DFT results

compound & symmetry & functional & result \\
\hline
RuIr6Ag3 & P3m1 & DFT (PBEsol) & unit cell volume 147.0 Å³; number of atoms in the cell 10 \\
thulium sulfide Tm₁₅S₂₂ & C2/m & DFT (r2SCAN) & unit cell volume 1642 Å³; number of formula units Z 2 \\
inverse perovskite InNSc₃ & - & DFT-LDA & unit-cell volume (Z = 1) 83.47 Å³; volume per atom 16.69 Å³ \\
ZrSe2 & P21/c & PET-MAD-S 1.6 (machine-learned potential) & unit-cell volume 289.6 Å³; number of atoms in the cell 12 \\